Simulation summary

DFT (r2SCAN) gives the Ca-In-Al compound Ca₆InAl₂ (Immm) an average Bader charge of Ca of 1.19 e, an average Bader charge of In of -2.69 e and an average Bader charge of Al of -2.23 e.
DFT (r2SCAN) gives Sc2PtCu (Fm-3m) an average Bader charge of Sc of 1.60 e, an average Bader charge of Pt of -2.27 e and an average Bader charge of Cu of -0.94 e.
DFT (r2SCAN) gives WCr₃B₂ (tungsten chromium boride) (Fmm2) an average Bader charge of W of 0.34 e, an average Bader charge of Cr of 0.62 e and an average Bader charge of B of -1.10 e.
r2SCAN+rVV10 predicts that C₅H₄Br₂S₄ (P2₁/c) has an average Bader charge of C of -0.26 e, an average Bader charge of H of 0.08 e, an average Bader charge of S of 0.27 e and an average Bader charge of Br of -0.06 e.
DFT (r2SCAN) gives AgCuPtMg₃Y₃ (P6̄) an average Bader charge of Y of 1.57 e, an average Bader charge of Mg of 1.27 e, an average Bader charge of Pt of -3.22 e, an average Bader charge of Cu of -3.02 e and an average Bader charge of Ag of -2.29 e.
DFT (r2SCAN) predicts that La₄Ag₂C (lanthanum silver carbide) (C2/m) has an average Bader charge of La of 1.14 e, an average Bader charge of Ag of -1.27 e and an average Bader charge of C of -2.01 e.
r2SCAN+rVV10 gives CsAgYBr₅ (cesium silver yttrium bromide) (C2/c) an average Bader charge of Cs of 0.86 e, an average Bader charge of Ag of 0.51 e, an average Bader charge of Y of 2.09 e and an average Bader charge of Br of -0.69 e.
r2SCAN+rVV10 predicts that Rb₃TlAu₆Se₅ (rubidium thallium gold selenide) (P31m) has an average Bader charge of Rb of 0.82 e, an average Bader charge of Tl of 0.50 e, an average Bader charge of Au of -0.12 e and an average Bader charge of Se of -0.44 e.
r2SCAN+U gives MnVF6 (P-1) an average Bader charge of Mn of 1.73 e, an average Bader charge of V of 2.45 e and an average Bader charge of F of -0.70 e.
DFT (r2SCAN) gives CuHgCr4S8 (F-43m) an average Bader charge of Cu of 0.65 e, an average Bader charge of Hg of 0.61 e, an average Bader charge of Cr of 1.41 e and an average Bader charge of S of -0.86 e.
DFT (r2SCAN) gives Au2In3Ga (P-4m2) an average Bader charge of Au of -1.10 e, an average Bader charge of In of 0.60 e and an average Bader charge of Ga of 0.41 e.
DFT (r2SCAN) gives La₈Au₂C (lanthanum gold carbide) (C2/m) an average Bader charge of La of 0.72 e, an average Bader charge of Au of -1.87 e and an average Bader charge of C of -2.02 e.